First-principles data

DFT (r2SCAN) predicts that calcium ferrite-type SrIn$_2$O$_4$ has a constant-volume heat capacity at 50 K of 23.1 J/(mol K), a constant-volume heat capacity at 100 K of 64.4 J/(mol K), a constant-volume heat capacity at 200 K of 119.0 J/(mol K), a constant-volume heat capacity at 298 K of 144.2 J/(mol K), a constant-volume heat capacity at 600 K of 165.9 J/(mol K) and a constant-volume heat capacity at 1000 K of 171.5 J/(mol K).
r2SCAN+U predicts that Mg$_2$CoTa$_2$O$_8$ (#15) has a constant-volume heat capacity at 50 K of 30 J/(mol K), a constant-volume heat capacity at 100 K of 90 J/(mol K), a constant-volume heat capacity at 200 K of 187 J/(mol K), a constant-volume heat capacity at 298 K of 242 J/(mol K), a constant-volume heat capacity at 600 K of 298 J/(mol K) and a constant-volume heat capacity at 1000 K of 315 J/(mol K).
r2SCAN+U gives AlCrSnO6 (P42nm) a constant-volume heat capacity at 50 K of 11.7 J/(mol K), a constant-volume heat capacity at 100 K of 46.8 J/(mol K), a constant-volume heat capacity at 200 K of 117.0 J/(mol K), a constant-volume heat capacity at 298 K of 159.3 J/(mol K), a constant-volume heat capacity at 600 K of 204.3 J/(mol K) and a constant-volume heat capacity at 1000 K of 216.9 J/(mol K).
DFT (r2SCAN) predicts that BeZnGe$_2$As$_4$ (#82) has a constant-volume heat capacity at 50 K of 46.4 J/(mol K), a constant-volume heat capacity at 100 K of 104.8 J/(mol K), a constant-volume heat capacity at 200 K of 159.2 J/(mol K), a constant-volume heat capacity at 298 K of 178.4 J/(mol K), a constant-volume heat capacity at 600 K of 193.6 J/(mol K) and a constant-volume heat capacity at 1000 K of 197.6 J/(mol K).
DFT (r2SCAN) gives Ba$_2$Zn$_7$F$_{18}$ (#2) a constant-volume heat capacity at 50 K of 124 J/(mol K), a constant-volume heat capacity at 100 K of 310 J/(mol K), a constant-volume heat capacity at 200 K of 516 J/(mol K), a constant-volume heat capacity at 298 K of 591 J/(mol K), a constant-volume heat capacity at 600 K of 651 J/(mol K) and a constant-volume heat capacity at 1000 K of 664 J/(mol K).
DFT (r2SCAN) predicts that hexagonal TaB$_2$ has a constant-volume heat capacity at 50 K of 8.7 J/(mol K), a constant-volume heat capacity at 100 K of 19.5 J/(mol K), a constant-volume heat capacity at 200 K of 36.0 J/(mol K), a constant-volume heat capacity at 298 K of 49.2 J/(mol K), a constant-volume heat capacity at 600 K of 66.3 J/(mol K) and a constant-volume heat capacity at 1000 K of 71.4 J/(mol K). In the lab, TaB2 (P6/mmm) shows a heat capacity of 48.12 J/(mol K) (AlB2 type).
DFT (r2SCAN) gives Cu2O(SeO3) (P213) a constant-volume heat capacity at 50 K of 28.0 J/(mol K), a constant-volume heat capacity at 100 K of 64.4 J/(mol K), a constant-volume heat capacity at 200 K of 110.6 J/(mol K), a constant-volume heat capacity at 298 K of 135.8 J/(mol K), a constant-volume heat capacity at 600 K of 162.4 J/(mol K) and a constant-volume heat capacity at 1000 K of 170.1 J/(mol K).
DFT (r2SCAN) gives CaMgO$_2$ (#59) a constant-volume heat capacity at 50 K of 5.2 J/(mol K), a constant-volume heat capacity at 100 K of 27.2 J/(mol K), a constant-volume heat capacity at 200 K of 63.6 J/(mol K), a constant-volume heat capacity at 298 K of 80.0 J/(mol K), a constant-volume heat capacity at 600 K of 94.0 J/(mol K) and a constant-volume heat capacity at 1000 K of 97.6 J/(mol K).
r2SCAN+rVV10 gives Zn$_2$Sn$_2$SbAs$_3$ (#5) a constant-volume heat capacity at 50 K of 70.4 J/(mol K), a constant-volume heat capacity at 100 K of 134.4 J/(mol K), a constant-volume heat capacity at 200 K of 178.4 J/(mol K), a constant-volume heat capacity at 298 K of 189.6 J/(mol K), a constant-volume heat capacity at 600 K of 196.8 J/(mol K) and a constant-volume heat capacity at 1000 K of 198.4 J/(mol K).
DFT (r2SCAN) predicts that Ca2NI (P63/mmc) has a constant-volume heat capacity at 50 K of 25.2 J/(mol K), a constant-volume heat capacity at 100 K of 55.6 J/(mol K), a constant-volume heat capacity at 200 K of 82.0 J/(mol K), a constant-volume heat capacity at 298 K of 90.8 J/(mol K), a constant-volume heat capacity at 600 K of 97.2 J/(mol K) and a constant-volume heat capacity at 1000 K of 98.8 J/(mol K).
DFT (r2SCAN) predicts that Cd$_2$B$_2$O$_5$ (#2) has a constant-volume heat capacity at 50 K of 33.3 J/(mol K), a constant-volume heat capacity at 100 K of 72.9 J/(mol K), a constant-volume heat capacity at 200 K of 119.7 J/(mol K), a constant-volume heat capacity at 298 K of 147.6 J/(mol K), a constant-volume heat capacity at 600 K of 190.8 J/(mol K) and a constant-volume heat capacity at 1000 K of 209.7 J/(mol K).
r2SCAN+rVV10 predicts that ordered Cd$_{0.5}$Zn$_{0.5}$Te (#160) has a constant-volume heat capacity at 50 K of 23.8 J/(mol K), a constant-volume heat capacity at 100 K of 39.2 J/(mol K), a constant-volume heat capacity at 200 K of 46.8 J/(mol K), a constant-volume heat capacity at 298 K of 48.4 J/(mol K), a constant-volume heat capacity at 600 K of 49.6 J/(mol K) and a constant-volume heat capacity at 1000 K of 49.8 J/(mol K).
r2SCAN+rVV10 gives Rb$_2$SnSbH (#11) a constant-volume heat capacity at 50 K of 66.5 J/(mol K), a constant-volume heat capacity at 100 K of 88.5 J/(mol K), a constant-volume heat capacity at 200 K of 101.5 J/(mol K), a constant-volume heat capacity at 298 K of 108.0 J/(mol K), a constant-volume heat capacity at 600 K of 117.0 J/(mol K) and a constant-volume heat capacity at 1000 K of 121.5 J/(mol K).
r2SCAN+rVV10 gives Sn$_5$Se$_4$ (#14) a constant-volume heat capacity at 50 K of 115.2 J/(mol K), a constant-volume heat capacity at 100 K of 180.0 J/(mol K), a constant-volume heat capacity at 200 K of 211.5 J/(mol K), a constant-volume heat capacity at 298 K of 218.7 J/(mol K), a constant-volume heat capacity at 600 K of 223.2 J/(mol K) and a constant-volume heat capacity at 1000 K of 224.1 J/(mol K).
DFT (r2SCAN) predicts that B2 MnNi (Pm-3m) has a constant-volume heat capacity at 50 K of 6.8 J/(mol K), a constant-volume heat capacity at 100 K of 25.4 J/(mol K), a constant-volume heat capacity at 200 K of 41.4 J/(mol K), a constant-volume heat capacity at 298 K of 45.8 J/(mol K), a constant-volume heat capacity at 600 K of 48.8 J/(mol K) and a constant-volume heat capacity at 1000 K of 49.4 J/(mol K).
DFT (r2SCAN) predicts that Cs2IrF6 (P-3m1) has a constant-volume heat capacity at 50 K of 78.3 J/(mol K), a constant-volume heat capacity at 100 K of 127.8 J/(mol K), a constant-volume heat capacity at 200 K of 177.3 J/(mol K), a constant-volume heat capacity at 298 K of 198.0 J/(mol K), a constant-volume heat capacity at 600 K of 216.9 J/(mol K) and a constant-volume heat capacity at 1000 K of 221.4 J/(mol K).